Simulation summary

## Co3Pt6NiPd2 (No. 2)
PBEsol results
net spin moment: 0.75 μB/atom

## CsAgCuCl4 (P21/m)
r2SCAN+rVV10 results
net spin moment: 0.14 μB/atom

## Sr3Ga2O6 (No. 4)
HSE06+D3 results
net spin moment: 0.00 μB/atom

## RhSnS (No. 14)
r²SCAN results
net spin moment: 0.00 μB/atom

## GdRuO4 (No. 15)
r²SCAN results
net spin moment: 0.00 μB/atom

## Co10NiPtAl4 (No. 44), -3% uniaxial strain along [100]
SOGGA results
net spin moment: 0.81 μB/atom

## Na2CuSbS4 (No. 25)
HSE06 results
net spin moment: 0.12 μB/atom

## SrCe2S4 (No. 122)
r²SCAN results
net spin moment: 0.00 μB/atom

## C15 HfZn2
r²SCAN results
net spin moment: 0.34 μB/atom

## Ba2MnWO6 (Fm-3m), at 10 GPa
r²SCAN results
net spin moment: 0.50 μB/atom

## HfSn (No. 198)
PBEsol results
net spin moment: 0.00 μB/atom

## OsSbTe (No. 14)
r2SCAN+rVV10 results
net spin moment: 0.00 μB/atom

## CaZr4N5 (No. 87)
r²SCAN results
net spin moment: 0.00 μB/atom

## PtNO2F6 (No. 65), at 4 GPa
r2SCAN+D3(BJ) results
net spin moment: 0.10 μB/atom

## CaFeVO5 (No. 15)
r2SCAN+U results
net spin moment: 0.00 μB/atom

## ThC (No. 194)
r²SCAN results
net spin moment: 0.00 μB/atom

## HfVB4 (No. 191)
r²SCAN results
net spin moment: 0.00 μB/atom

## orthorhombic Cu8SiS6
r2SCANh results
net spin moment: 0.00 μB/atom

## Na2BaU2O7 (I4/mmm)
r2SCAN+U results
net spin moment: 0.00 μB/atom

## Ba3Mg (P4/mmm)
r²SCAN results
net spin moment: 0.03 μB/atom

## CsTi2Cl7 (No. 13)
r2SCAN+U+rVV10 results
net spin moment: 0.00 μB/atom

## Sc2AgAl (Fm-3m)
r²SCAN results
net spin moment: 0.00 μB/atom

## TiRuTeO7 (No. 20)
r2SCAN+rVV10 results
remark: the magnetic order is undecided
net spin moment: 0.20 μB/atom

## CoAl2 (Fd-3m)
r²SCAN results
net spin moment: 0.00 μB/atom